First-principles data

When InZn2Ba in R3m, no. 160 is calculated with DFT-r2SCAN, the N(EF) is 0.67 per eV per atom.

When NdMgPt in P-62m is calculated with DFT-r2SCAN, the N(EF) is 0.80 per eV per atom.

We ran DFT-r2SCAN on TiZrSe3 in C2/m, no. 12 and found that its N(EF) is 0.43 per eV per atom.

When AlPd4Mn3 in I4/mmm, no. 139 is calculated with DFT-r2SCAN, the N(EF) is 0.30 per eV per atom.

When Au11CaSi in C2/m, no. 12 is calculated with DFT-r2SCAN, the N(EF) is 0.30 per eV per atom.

When CrAl2 in Pnma is calculated with DFT-r2SCAN, the N(EF) is 0.43 per eV per atom.

When CuLuCsSe3 in P21/m, no. 11 is calculated with r²SCAN+rVV10, the N(EF) is 0.55 per eV per atom.

We ran DFT-r2SCAN on Al5V2 in P4/mbm, no. 127 and found that its N(EF) is 0.30 per eV per atom.

We ran r²SCAN+rVV10 on La2SrGeN in P4/mmm, no. 123 and found that its N(EF) is 0.43 per eV per atom.

We ran DFT-r2SCAN on Mn2Sc in Cmcm, no. 63 and found that its N(EF) is 0.76 per eV per atom.

We ran DFT-r2SCAN on Ga3Cu2Ca in P6/mmm, no. 191 and found that its N(EF) is 0.24 per eV per atom.

We ran DFT-r2SCAN on Ru5Hf4Mg in P4/mmm, no. 123 and found that its N(EF) is 0.36 per eV per atom.

When Sc8Ge3SbTe4 in R-3m, no. 166 is calculated with DFT-r2SCAN, the N(EF) is 0.20 per eV per atom.

We ran DFT-r2SCAN on La3Rh8Au in R-3m and found that its N(EF) is 0.69 per eV per atom.

When In12CuCa4 in Im-3m, no. 229 is calculated with DFT-r2SCAN, the N(EF) is 0.44 per eV per atom.

When CuBaSe2 in P4/nmm, no. 129 is calculated with r²SCAN+rVV10, the N(EF) is 0.33 per eV per atom.